Simulation summary

Y$_3$AlN [Pm$\bar{3}$m, #221] by G0W0 from r2SCAN -> G0W0 electron lifetime at 2 eV 3.9 fs, single-shot GW inelastic MFP of excited electrons at 2 eV 1.1 nm, single-shot GW inelastic MFP of excited electrons at 5 eV 0.5 nm, quasihole lifetime at 2 eV from one-shot GW 5.4 fs, inelastic scattering length of holes at 2 eV in the G0W0 approximation 2.0 nm
AlGe [Pmma], start: r²SCAN by G0W0 from r2SCAN -> G0W0 electron lifetime at 2 eV 13.8 fs, single-shot GW inelastic MFP of excited electrons at 2 eV 7.8 nm, quasihole lifetime at 2 eV from one-shot GW 13.1 fs, inelastic scattering length of holes at 2 eV in the G0W0 approximation 8.5 nm, single-shot GW inelastic MFP of excited electrons at 5 eV 2.1 nm
CrB-type YGe by G0W0 from r2SCAN -> G0W0 electron lifetime at 2 eV 6.8 fs, single-shot GW inelastic MFP of excited electrons at 2 eV 3.9 nm, single-shot GW inelastic MFP of excited electrons at 5 eV 0.8 nm, quasihole lifetime at 2 eV from one-shot GW 8.0 fs, inelastic scattering length of holes at 2 eV in the G0W0 approximation 2.3 nm
HfGa$_2$Al [P4/mmm, #123] by G0W0 from r2SCAN -> G0W0 electron lifetime at 2 eV 9.1 fs, single-shot GW inelastic MFP of excited electrons at 2 eV 5.7 nm, single-shot GW inelastic MFP of excited electrons at 5 eV 1.5 nm, quasihole lifetime at 2 eV from one-shot GW 13.8 fs, inelastic scattering length of holes at 2 eV in the G0W0 approximation 10.7 nm
Y$_2$ScS$_3$ [P6$_3$/mmc, #194], start: r²SCAN by G0W0 from r2SCAN -> G0W0 electron lifetime at 2 eV 3.3 fs, single-shot GW inelastic MFP of excited electrons at 2 eV 1.0 nm, quasihole lifetime at 2 eV from one-shot GW 2.6 fs, inelastic scattering length of holes at 2 eV in the G0W0 approximation 0.9 nm, single-shot GW inelastic MFP of excited electrons at 5 eV 0.3 nm
Fe$_2$Co [I4/mmm, #139], start: r²SCAN by G0W0 from r2SCAN -> G0W0 electron lifetime at 2 eV 5.9 fs, single-shot GW inelastic MFP of excited electrons at 2 eV 1.6 nm, quasihole lifetime at 2 eV from one-shot GW 12.5 fs, inelastic scattering length of holes at 2 eV in the G0W0 approximation 2.6 nm, single-shot GW inelastic MFP of excited electrons at 5 eV 1.2 nm, hot-electron mean free path ratio (majority/minority spin) at 2 eV from one-shot GW 16.8
HfZrN$_2$ [R$\bar{3}$m, #166] by G0W0 from r2SCAN -> G0W0 electron lifetime at 2 eV 7.5 fs, single-shot GW inelastic MFP of excited electrons at 2 eV 6.7 nm, single-shot GW inelastic MFP of excited electrons at 5 eV 1.0 nm, quasihole lifetime at 2 eV from one-shot GW 5.8 fs, inelastic scattering length of holes at 2 eV in the G0W0 approximation 5.6 nm
Ta$_4$MoC$_4$ [I4/m, #87] by G0W0 from r2SCAN -> G0W0 electron lifetime at 2 eV 12.0 fs, single-shot GW inelastic MFP of excited electrons at 2 eV 4.5 nm, single-shot GW inelastic MFP of excited electrons at 5 eV 0.8 nm, quasihole lifetime at 2 eV from one-shot GW 8.9 fs, inelastic scattering length of holes at 2 eV in the G0W0 approximation 3.5 nm